crystal & functional & remark & vibrational entropy at 300 K [k_B per atom] & zero-point energy [meV/atom] \\
\hline
a-AlSrOx (Al:Sr = 70:30) & r2SCAN+rVV10 & a learned potential made the glass & 2.09 & 79.9 \\
a-LaSrZrTiOx (La:Sr:Zr:Ti = 56:19:17:8) & r2SCAN+rVV10 & a learned potential made the glass & 2.99 & 53.3 \\
Co–Hf–B amorphous alloy (66 at.% Co, 16 at.% Hf and 18 at.% B) & r2SCAN & a learned potential made the glass & 3.37 & 44.6 \\
a-Si-Al-O-N (cation ratio Si:Al = 90:10, N/(N+O) = 0.9) & r2SCAN+rVV10 & a learned potential made the glass & 1.23 & 110 \\